DFT results

[r2SCAN] hexagonal IrAl3 intermetallic [No. 194]: gravimetric heat capacity (T = 300 K) = 0.327 J/(g K), electronic contribution to the heat capacity = 0.4 J/(mol K)
[r2SCAN] orthorhombic IrGa2 intermetallic [No. 62]: formation energy relative to the convex hull = 22 meV atom⁻¹, cohesive energy per atom = 4.74 eV per atom, electronic density of states at the Fermi level N(E_F) = 0.19 per eV per atom, bare linear specific-heat coefficient γ_b = 1.35 mJ/(mol K²), density = 12.23 g/cc, SOC-corrected formation energy = -0.459 eV per atom
[r2SCAN] rhombohedral BaCa4 intermetallic [No. 166]: formation energy relative to the convex hull = 21 meV atom⁻¹, electronic density of states at the Fermi level N(E_F) = 0.76 per eV per atom, bare linear specific-heat coefficient γ_b = 9.00 mJ/(mol K²), density = 2.10 g/cc
[r2SCAN] Ag2As2O7 [Fd-3m]: phonon entropy at 100 K = 47 J/(mol K), phonon entropy at 200 K = 132 J/(mol K), phonon entropy at 298 K = 207 J/(mol K), phonon entropy at 600 K = 372 J/(mol K), phonon entropy at 1000 K = 505 J/(mol K)
[PBEsol+DMFT] SrTi2N3 [Immm]: Sommerfeld coefficient = 7.326 mJ/(mol K²)
[r2SCAN] orthorhombic Sc3As2 (scandium arsenide) [No. 62]: formation energy relative to the convex hull = 9 meV atom⁻¹, cohesive energy per atom = 4.88 eV per atom, electronic density of states at the Fermi level N(E_F) = 0.64 per eV per atom, bare linear specific-heat coefficient γ_b = 7.55 mJ/(mol K²), density = 4.60 g/cc
[r2SCAN] monoclinic Nb3Fe intermetallic [No. 11]: formation energy relative to the convex hull = 148 meV atom⁻¹, cohesive energy per atom = 5.86 eV per atom, electronic density of states at the Fermi level N(E_F) = 0.74 per eV per atom, bare linear specific-heat coefficient γ_b = 7.00 mJ/(mol K²), density = 8.39 g/cc
[r2SCAN+rVV10] amorphous Ge48Se40Si12 (remark: a learned potential made the glass): vibrational entropy at 300 K = 4.35 k_B per atom, vibrational zero-point energy = 32.0 meV atom⁻¹
[r2SCAN] tetragonal EuRhGe3 (europium rhodium germanide) [No. 107]: formation energy relative to the convex hull = 0.0 meV atom⁻¹, cohesive energy per atom = 4.52 eV per atom, electronic density of states at the Fermi level N(E_F) = 0.48 per eV per atom, bare linear specific-heat coefficient γ_b = 5.60 mJ/(mol K²), density = 8.04 g/cc
[r2SCAN] Y5AuIn4 [P4/mmm]: formation energy relative to the convex hull = 27 meV atom⁻¹, cohesive energy per atom = 4.03 eV per atom, electronic density of states at the Fermi level N(E_F) = 0.60 per eV per atom, bare linear specific-heat coefficient γ_b = 14.1 mJ/(mol K²), density = 7.07 g/cc, SOC-corrected formation energy = -0.678 eV per atom
[r2SCAN+rVV10] orthorhombic ZrSnSe3S [No. 31]: formation energy relative to the convex hull = 96 meV atom⁻¹, cohesive energy per atom = 4.41 eV per atom, electronic density of states at the Fermi level N(E_F) = 0.11 per eV per atom, bare linear specific-heat coefficient γ_b = 1.50 mJ/(mol K²), density = 5.14 g/cc, SOC-corrected formation energy = -0.965 eV per atom
[r2SCAN] monoclinic Y6P3TeS2 [No. 12]: formation energy relative to the convex hull = 39 meV atom⁻¹, cohesive energy per atom = 5.58 eV per atom, electronic density of states at the Fermi level N(E_F) = 0.33 per eV per atom, bare linear specific-heat coefficient γ_b = 9.4 mJ/(mol K²), density = 4.83 g/cc, SOC-corrected formation energy = -1.994 eV per atom
[r2SCAN] AgMg2GaSe4 [I-42m]: lowest q = 0 optical phonon frequency ν_opt (minus sign if imaginary) = 46.63 cm^-1, orientation-averaged linear thermal expansion coefficient α_L(300 K) = 5.787 ×10⁻⁶ K⁻¹, mean Gruneisen parameter ⟨γ⟩ (300 K) = 0.611, heat capacity C_p at 300 K = 187.36 J/(mol K), entropy at 298.15 K = 292.72 J/(mol K)
[r2SCAN] tetragonal Sr2Ag3Ga4Al intermetallic [No. 115]: formation energy relative to the convex hull = 42 meV atom⁻¹, cohesive energy per atom = 3.06 eV per atom, electronic density of states at the Fermi level N(E_F) = 0.41 per eV per atom, bare linear specific-heat coefficient γ_b = 9.7 mJ/(mol K²), density = 6.20 g/cc
[PBEsol+DMFT] LaCoPtAs2 [I-4m2]: Sommerfeld coefficient = 51.55 mJ/(mol K²)
[r2SCAN] monoclinic CaCr2Se4 (calcium chromium selenide) [No. 10]: isochoric heat capacity C_V at T = 50 K = 44.8 J/(mol K), isochoric heat capacity C_V at T = 100 K = 107.8 J/(mol K), isochoric heat capacity C_V at T = 200 K = 152.6 J/(mol K), isochoric heat capacity C_V at T = 298 K = 163.8 J/(mol K), isochoric heat capacity C_V at T = 600 K = 172.2 J/(mol K), isochoric heat capacity C_V at T = 1000 K = 173.6 J/(mol K)